Within r²SCAN, monoclinic SmCOB (Cm) is found to have a wavenumber of the most intense Raman band of 937 cm^-1, a % of total integrated Raman intensity in the dominant peak of 13, a Raman efficiency dS/dΩ of the most intense line of 11 ×10⁻⁹ per cm per sr, a Raman scattering efficiency dS/dΩ summed over all modes of 84 ×10⁻⁹ per cm per sr and an average electronic permittivity εel of 3.04.
Within r2SCAN+rVV10 and r2SCAN, rhombohedral CaMgP2Se6 (R3) is found to have a wavenumber of the most intense Raman band of 216 cm^-1, a % of total integrated Raman intensity in the dominant peak of 42, a Raman efficiency dS/dΩ of the most intense line of 2900 ×10⁻⁹ per cm per sr, a Raman scattering efficiency dS/dΩ summed over all modes of 6900 ×10⁻⁹ per cm per sr and an average electronic permittivity εel of 5.72.
struvite-type TlMgAsO4·6H2O was studied in r2SCAN+rVV10 and r2SCAN, where its wavenumber of the most intense Raman band equals 3251 cm^-1, its % of total integrated Raman intensity in the dominant peak equals 19, its Raman efficiency dS/dΩ of the most intense line equals 81 ×10⁻⁹ per cm per sr, its Raman scattering efficiency dS/dΩ summed over all modes equals 430 ×10⁻⁹ per cm per sr and its average electronic permittivity εel equals 2.63.
Within r2SCAN+rVV10 and r2SCAN, hexagonal La3CuGeSe7 (P6_3) is found to have a wavenumber of the most intense Raman band of 207 cm^-1, a % of total integrated Raman intensity in the dominant peak of 46, a Raman efficiency dS/dΩ of the most intense line of 3400 ×10⁻⁹ per cm per sr, a Raman scattering efficiency dS/dΩ summed over all modes of 7400 ×10⁻⁹ per cm per sr and an average electronic permittivity εel of 7.98.